{"formula": "Ac2ZrN2S2", "sg": "No. 139", "xc": "DFT-r2SCAN", "electron density of states mass [m_e]": 0.95, "effective density of conduction states at 300 K [per cm³]": 2.3e+19, "distance to the next conduction band [eV]": 0.04, "hole mass [m_e]": 0.48, "hole density of states mass [m_e]": 1.3, "effective density of valence states at 300 K [per cm³]": 3.8e+19}
{"formula": "Li3Cr4O8", "sg": "R-3m", "xc": "r²SCAN+U", "electron density of states mass [m_e]": 12, "effective density of conduction states at 300 K [per cm³]": 1.1e+21, "distance to the next conduction band of its spin [eV]": 1.79, "hole mass [m_e]": 3.9, "hole density of states mass [m_e]": 5.0, "effective density of valence states at 300 K [per cm³]": 2.8e+20}
{"formula": "Gd4GaSbS9", "sg": "No. 41", "xc": "DFT-r2SCAN", "electron density of states mass [m_e]": 3.9, "effective density of conduction states at 300 K [per cm³]": 1.9e+20, "distance to the next conduction band of its spin [eV]": 0.00, "hole mass [m_e]": 3.3, "hole density of states mass [m_e]": 5.2, "effective density of valence states at 300 K [per cm³]": 3e+20}
{"formula": "Ti2CoIrAs2", "sg": "Pm", "xc": "DFT-r2SCAN", "electron density of states mass [m_e]": 2.8, "effective density of conduction states at 300 K [per cm³]": 1.2e+20, "distance to the next conduction band [eV]": 0.09, "hole mass [m_e]": 1.3, "hole density of states mass [m_e]": 1.9, "effective density of valence states at 300 K [per cm³]": 6.8e+19}
{"formula": "NaFe(SO4)F", "sg": "No. 15", "xc": "r²SCAN+U", "electron density of states mass [m_e]": 22, "effective density of conduction states at 300 K [per cm³]": 2.6e+21, "distance to the next conduction band of its spin [eV]": 0.00, "hole density of states mass [m_e]": 43, "effective density of valence states at 300 K [per cm³]": 7.1e+21, "distance to the next valence band of its spin [eV]": 0.00}
{"formula": "double perovskite Ca2FeOsO6", "xc": "r²SCAN+U", "electron density of states mass [m_e]": 1.9, "effective density of conduction states at 300 K [per cm³]": 6.5e+19, "distance to the next conduction band of its spin [eV]": 0.02, "distance to the conduction bottom of the other spin [eV]": 0.33, "hole mass [m_e]": 3.0, "hole density of states mass [m_e]": 5.4}
{"formula": "NH4PO2F2", "sg": "No. 62", "xc": "r²SCAN+rVV10", "electron density of states mass [m_e]": 0.55, "effective density of conduction states at 300 K [per cm³]": 1e+19, "distance to the next conduction band [eV]": 1.93, "hole mass [m_e]": 13, "hole density of states mass [m_e]": 14, "effective density of valence states at 300 K [per cm³]": 1.3e+21}
{"formula": "KLiNp2Br8", "sg": "P-1", "xc": "r²SCAN+rVV10", "electron density of states mass [m_e]": 12, "effective density of conduction states at 300 K [per cm³]": 9.8e+20, "distance to the next conduction band of its spin [eV]": 0.00, "distance to the conduction bottom of the other spin [eV]": 0.82, "hole mass [m_e]": 5.3, "hole density of states mass [m_e]": 3.6}